Calculated properties

Calculations on non-crystalline Hf0.7Sc0.3O0.74N0.74 with r²SCAN+rVV10 (remark: a learned potential made the glass) yield a phonon heat capacity Cv(500 K) in the harmonic approximation of 0.343 kJ/(kg K) and a phonon heat capacity Cv(600 K) in the harmonic approximation of 0.355 kJ/(kg K).
Calculations on LaMn2Si2 (I4/mmm, No. 139) with r2SCAN meta-GGA yield a net spin moment of 0.90 μB per atom. As measured, LaMn2Si2 (I4/mmm) has a saturation moment per atom of 0.616 μB (ThCr2Si2 type, powder, 4.2 K, at 20 kOe, Faraday method).
With optB88-vdW, we obtain for Ca4Ni4Pb (C2/m, No. 12) (remark: doubtful: it includes the strain energy of another functional's geometry) an enthalpy of formation of -0.29 eV per atom.
With r²SCAN+U, we obtain for ferric fluoride (P2221, No. 17) a mass per unit volume of 4.25 g/cc and an energy relative to competing phases of 123 meV/atom. Experiment gives FeF3 (R-3c) a density of 3.52 g/cm³ (293 K).
Calculations on MoNi4Pt4 (I4/mmm, No. 139) with r2SCAN meta-GGA yield a modulus of the Ni atomic spin moment with SO coupling of 0.63 μ_B and a net spin moment with SOC of 2.57 μB per formula unit.
With r²SCAN+rVV10, we obtain for K2Au2P2Se6 (C2/m) an energy separation between the two highest valence bands of 0.17 eV.
Calculations on Rh6SnY12 (Im-3, No. 204) with r2SCAN meta-GGA yield an enthalpy of formation of -0.68 eV per atom.
Calculations on AsRb2SbZn2 (P-6m2, No. 187) with PET-OMat-S (machine-learned potential) yield a cell volume per atom of 32.3 Å^3/atom.